Q: What does HSE06 + SOC give for electrons in BiCdS2Br (C2/m)?
A: The S at carrier concentration 1e+18 cm⁻³ and T = 900 K is -653 μV K⁻¹, the S at carrier concentration 1e+19 cm⁻³ and T = 900 K is -455 μV K⁻¹, the S at carrier concentration 1e+20 cm⁻³ and T = 900 K is -259 μV K⁻¹ and the S at carrier concentration 1e+21 cm⁻³ and T = 900 K is -67 μV K⁻¹.

Q: What does r2SCAN+rVV10 give for Se and Sn on each other's sites in alpha-SnSe (Pnma) (charge: 0)?
A: The formation energy of a close antisite pair is 2.97 eV.

Task: estimate the r2SCAN+rVV10 result for Na₂DySbTe₄ (P2/m).
Answer: electron effective mass for density of states calculations 0.29 m₀, Nc at room temperature 4e+18 per cm³, energy separation between the two lowest conduction bands 0.72 eV, mh* 0.35 m₀, hole density-of-states effective mass 0.45 m₀ and effective valence band density of states (300 K) 7.5e+18 per cm³

Q: What does r2SCAN give for Hf2BBi (R-3m)?
A: The ρ × λ (worst axis) is 22.5 ×10⁻¹⁶ Ω m².

Q: What does r2SCAN+DMFT at 600 K with a fixed double counting give for Fe₃RhAl₄ (I4/mmm) (double counting: fixed, bands: r2scan, kelvin: 600)?
A: The magnetic-ion share of the DMFT DOS at the gap edge where that share is smaller (0 if gapless or if a wide band sets the gap) is 0.00 %.

Task: estimate the MACE-MPA-0 (machine-learned potential) result for AgLa₂ (P4/mmm).
Answer: lowest q = 0 optical phonon frequency ν_opt (minus sign if imaginary) 40.84 1/cm

Q: What does r2SCAN+D4 give for Yb₄Bi₂O (I4/mmm) (remark: doubtful: it includes the strain energy of another functional's geometry)?
A: The formation energy is -1.94 eV/atom.

Task: estimate the r2SCAN result for Mo₂CoPt₈ (C2/m).
Answer: density of states at the Fermi energy 0.84 per eV per atom

Q: What does r2SCAN give for Mg₄Ni₂Ga₃ (C2/m)?
A: The real part of the dielectric constant at a wavelength of 633 nm is -7.5 and the absorptive part ε2 of the complex permittivity for 633 nm light is 18.

Q: What does HSE06 give for a Hf dopant on an Al site in Al₇BN₈ (Cm) (site 4b at 0.34 0.24 0.17)?
A: The 0–0 transition energy for hole capture starting from charge state 0 is 3.75 eV, the relaxation energy E_rel (hole capture, initial charge 0) is 1.09 eV, the average phonon energy for hole capture in charge state 0 is 82 meV, the Huang–Rhys factor S (lower bound, hole capture, q = 0) is 13.3, the classical barrier height Eb for nonradiative h⁺ capture at q = 0 is 1.63 eV and the PL band maximum ħω_max for radiative capture of a VBM hole in charge state 0 is 2.66 eV.

Q: What does HSE06 give for MgSiPAs (I2₁2₁2₁)?
A: The lowest q = 0 optical phonon frequency ν_opt (minus sign if imaginary) is 102.4 1/cm.

Q: What does r2SCAN give for DyCo₂Ge₂ (I4/mmm)?
A: The highest phonon frequency ω_max is 302 1/cm, the ⟨ωph⟩ is 183 1/cm, the θD (from mean phonon frequency) is 351 K, the largest gap in the vibrational density of states (VDOS) is 0 1/cm, the zero-point vibrational energy is 34.0 meV atom⁻¹ and the specific heat capacity at constant volume cV (T = 298 K) is 0.272 J/g·K.

Task: estimate the r2SCAN result for the In₂IrO₆ (1 0 0) surface (P4₂/mnm) (O termination above 2 O).
Answer: scalar surface stress ½ Tr f (positive if tensile) 0.1 N/m

Q: What does r2SCAN+rVV10 with HSE06 band edges give for a Zn antisite on the Cd site in ordered Cd₀.₅Zn₀.₅Te (R3m) (in the growth that favours it most)?
A: The E_f(q = 0, EF = E_VBM) is -0.07 eV.

Q: What does r2SCAN+rVV10 give for Ba₆P₃S (P2₁/c)?
A: The density of states at the Fermi energy is 0.30 per eV per atom.

Task: estimate the HSE06 result for CdNpI₆ (P-31m).
Answer: calculated bandgap energy 1.94 eV

Q: What does PBEsol give for Ag₃HfF₇ (Cm)?
A: The GH is 9.88 GPa, the Hill-averaged Young's modulus is 27.37 GPa, the Poisson's ratio (Voigt–Reuss–Hill average) is 0.385, the longitudinal sound velocity vl (polycrystalline) is 2.828 km s⁻¹ and the polycrystalline shear wave velocity is 1.223 km s⁻¹.

Q: What does r2SCAN give for Gd₂UN₄ (Pbam)?
A: The average QTAIM charge of Gd is 1.91 e, the average QTAIM charge of U is 2.52 e and the average QTAIM charge of N is -1.58 e.

Task: estimate the r2SCAN result for Ag2SO3 (P21/c).
Answer: εs 9.5

Task: estimate the r2SCAN result for MgTi₂Ga₂ (P4/mbm).
Answer: 3d-projected electron count per Ti site in the occupied bands 3.0, occupied Ti 3d band centre relative to EF -1.56 eV, 4s-projected electron count per Ga site in the occupied bands 1.2, occupied Ga 4s band centre relative to EF -7.05 eV, 4p-projected electron count per Ga site in the occupied bands 2.8 and occupied Ga 4p band centre relative to EF -2.91 eV

Q: What does r2SCAN give for Ca₄Ni₅P₅ (Cmcm)?
A: The magnetic polarization J is 0.008 T and the electron spin polarisation at εF is -17 %.

Q: What does r2SCAN give for Ba₈Sc (I4/mmm)?
A: The minimum barium–scandium bond distance d_min is 4.03 Å and the dNN(Ba–Ba) is 4.24 Å.

Task: estimate the HSE12s result for a Sn dopant on a P site (site 2 of 2) in In₃PSb₂ (P3m1) (1 in 6).
Answer: calculated largest energy gap near the Fermi level 0.277 eV and calculated E_LUMO − E_HOMO 0.000 eV

Task: estimate the r2SCAN result for ordered Zr₀.₅Ti₀.₅As (P-3m1).
Answer: second-order elastic constant C33 217.0 GPa, second-order elastic constant C44 114.6 GPa, Poisson's ratio (Voigt–Reuss–Hill average) 0.251, longitudinal sound velocity vl (polycrystalline) 5.954 km s⁻¹, polycrystalline shear wave velocity 3.433 km s⁻¹ and θD from the mean sound velocity 426.1 K